Within r²SCAN, lanthanum palladium fluoride (LaPdF6) [P-1] is found to have a C45 of -6.9 GPa, a C46 of -5.6 GPa and a C56 of -15.1 GPa. Ba2GaSn2 intermetallic [C2/m] was studied in r²SCAN, where its C11 equals 47.9 GPa, its C12 equals 21.1 GPa, its C13 equals 13.1 GPa, its C22 equals 50.9 GPa, its C23 equals 21.2 GPa and its C33 equals 76.5 GPa. barium iridium phosphide (BaIr8P4) [I4/m] was studied in r²SCAN, where its C11 equals 341 GPa, its C12 equals 176 GPa, its C13 equals 174 GPa, its C33 equals 288 GPa, its C44 equals 110 GPa and its C66 equals 85.8 GPa. yttrium platinum silicide (YPt2Si) [Pnma] was studied in r²SCAN, where its C44 equals 49.2 GPa, its C55 equals 77.3 GPa and its C66 equals 27.0 GPa. Within r²SCAN, Ti8C4Bi [C2/m] is found to have a C44 of 79.3 GPa, a C55 of 49.3 GPa, a C66 of 88.1 GPa, a C15 of 13.3 GPa, a C25 of 17.4 GPa and a C35 of -27.7 GPa. Within r²SCAN, SrCa2Si3O9 [P-1] is found to have a C11 of 155 GPa, a C12 of 49.3 GPa, a C13 of 41.9 GPa, a C22 of 152 GPa, a C23 of 43.4 GPa and a C33 of 190 GPa. calcium hafnium tungsten oxide (CaHf2WO8) [Cmmm] was studied in r²SCAN, where its C11 equals 445 GPa, its C12 equals 26.1 GPa, its C13 equals 138 GPa, its C22 equals 381 GPa, its C23 equals 112 GPa and its C33 equals 403 GPa. C18H22N2O6 [C2] was studied in r²SCAN+rVV10, where its C11 equals 16.2 GPa, its C12 equals 8.6 GPa, its C13 equals 9.8 GPa, its C22 equals 14.9 GPa, its C23 equals 8.5 GPa and its C33 equals 29.4 GPa. Within r²SCAN, Ba2CaSn2 intermetallic [C2/m] is found to have a C11 of 30.6 GPa, a C12 of 21.6 GPa, a C13 of 17.2 GPa, a C22 of 60.2 GPa, a C23 of 16.6 GPa and a C33 of 54.3 GPa. Within r²SCAN, ZrTa2Ir2Ga2 intermetallic [R-3m] is found to have a C11 of 311 GPa, a C12 of 140 GPa, a C13 of 99.5 GPa, a C33 of 213 GPa, a C44 of 76.4 GPa and a C14 of -18.4 GPa. Within r²SCAN+rVV10, MnAu2(CN)8·8H2O [P-1] is found to have a C44 of 10.9 GPa, a C55 of 8.5 GPa, a C66 of 5.5 GPa, a C14 of 1.3 GPa, a C15 of 2.5 GPa and a C16 of 0.0 GPa. Within r²SCAN, NbV4Mo3 [Pmmm] is found to have a C44 of 85.9 GPa, a C55 of 21.3 GPa and a C66 of 15.6 GPa.